Simulation summary

compound	symmetry	system	theory	result	experiment
monoclinic Ge₂AsS₂	C2/m	-	r2SCAN+D4	net magnetization 0.00 μB/atom	-
NaLaO2	I41/amd	-	PBEsol	ρ 4.98 g cm⁻³	-
CsCl-type RhIn	Pm-3m	-	PBEsol	formation energy from the elements -0.43 eV/atom	-
hexagonal RbW₄S₈	P-6m2	-	r2SCAN+rVV10	cell volume per atom 23.3 Å^3/atom	-
Cs2LiCr3F10	C2/m	-	r2SCAN+U	cell volume per atom 15.6 Å^3/atom	-
NaMgP	P4/nmm	-	HSE06	calculated energy band gap 2.47 eV	-
tetragonal La₂CdBi₄	I-4m2	no spin	r²SCAN	ρ 8.86 g cm⁻³; atomisation energy per atom 3.33 eV/atom; total density of states (TDOS) at E_F 0.40 per eV per atom	-
tetragonal LiLuO₂	I4₁/amd	-	HSE06	calculated direct band gap 5.90 eV	-
cubic TiO₂ (titania)	Fd-3m	-	PBE	static k value 7.5	TiO2 (phase not stated): static permittivity = 100 (typical value)
orthorhombic K₂CuTaSe₄	Fddd	-	HSE06	calculated direct band gap 2.69 eV; ρ 4.37 g cm⁻³; E_hull (compound itself excluded from the hull) 13 meV per atom	-
rhombohedral AuSiP	R3m	-	HSE06	calculated energy band gap 1.38 eV	-
triclinic EuMoO₄Cl	P-1	-	the free ion's multiplets	effective magnetic moment of the free f ion at 300 K 3.1 μ_B	-